First-principles data

DFT-PBE gives SnCuNi₂ (Fm-3m) a cell volume (Z = 4) of 215.1 Å³ and a volume per atom of 13.44 Å³.